- TiNbCAs (P6̄m2): r2SCAN meta-GGA E_coh 6.31 eV per atom, DOS at E_F 0.24 per eV per atom, unrenormalized Sommerfeld coefficient γ_0 2.28 mJ/(mol K²), crystallographic density D_x 6.87 g/cm3
- W-Ni glass (39 at.% Ni, balance W): r2SCAN meta-GGA (remark: a learned potential made the glass; some cells are partly ordered) vibrational entropy at 300 K 4.20 k_B per atom, ZPVE 30.0 meV per atom
- AgCu₂O₄ (Imma), -0.5% (010) biaxial strain: PBEsol+DMFT electronic specific heat coefficient C_el/T 11.396 mJ/(mol K²)
- RuPdP (F-43m): PBEsol+DMFT electronic specific heat coefficient C_el/T 3.240 mJ/(mol K²)